Simulation summary

r2SCAN run on HfIn2 (space group Cmcm) finished: calculated bandgap = 0.00 eV
r2SCAN+rVV10 run on LiSbF6 (space group R-3), (01-12) surface finished: surface energy per unit area = 0.26 J m⁻²
r2SCAN run on MgScAu2Si2 (space group P-6m2) finished: lattice parameter along the a axis = 4.190 Å, lattice constant c = 6.894 Å, ρ = 8.226 g/cm3, mean nearest-neighbour distance = 2.596 Å
r2SCAN run on Ca2MgF6 (space group P42/mnm), at 300 K finished: 3rd-order/2nd-order force ratio in percent for thermal displacements with classical statistics = 21, Γ_4ph as a percentage of Γ_total for heat-carrying phonons = 13, coherence contribution to lattice thermal conductivity in percent = 14
r2SCAN run on Sr2Te5F2 (space group Cmcm) finished: lowest of the three principal plasma energies = 0.04 eV, median-to-maximum ratio of the plasma frequencies along the three principal axes = 0.97, integrated solar absorptance A_sol of an optically flat surface = 32 %, daylight transmittance at a film thickness of 10 nm = 74 %, plasmonic quality factor −ε1/ε2 at 633 nm = 8.27, optical reflectivity at a wavelength of 633 nm = 69 %
r2SCAN run on BaIn2Sn6 (space group Immm) finished: occupation n_5s per Sn atom = 1.6, occupied Sn 5s band centre relative to EF = -7.05 eV, occupation n_5p per Sn atom = 2.6, occupied Sn 5p band centre relative to EF = -3.00 eV
r2SCAN run on Sc2ZrZn6 (space group P6/mmm) finished: average Bader volume of Sc = 11.9 Å^3, average Bader volume of Zr = 15.9 Å^3, average Bader volume of Zn = 19.0 Å^3
r2SCAN run on Sc2OsAu (space group Fm-3m) finished: shear modulus = 45 GPa, Young's modulus (Y) = 122 GPa
r2SCAN run on TaO2 (space group I41/amd) (remark: metallic, and in good metals electrons carry most of the heat) finished: K/G = 2.02, longitudinal acoustic velocity = 6.01 km s⁻¹, transverse sound velocity = 3.28 km s⁻¹, vm = 3.66 km s⁻¹, Debye temperature = 480 K, theoretical minimum κL = 1.4 W/mK
r2SCAN run on Sr2ScRhO6 (space group Fm-3m) finished: Sr 4d partial density of states at the Fermi level per eV per Sr atom = 0.048, Sc 3d partial density of states at the Fermi level per eV per Sc atom = 0.057, Rh 4d partial density of states at the Fermi level per eV per Rh atom = 1.48, O 2p partial density of states at the Fermi level per eV per O atom = 0.21
r2SCAN+U run on CuCoCrO4 (space group P4122) finished: energy above the convex hull = 57 meV per atom, ρ = 5.52 g/cm3
r2SCAN run on Y2O2(SO4) (space group I-42m) finished: energy above the convex hull = 61 meV per atom, cohesive energy Ec = 6.03 eV atom⁻¹, ρ = 4.45 g/cm3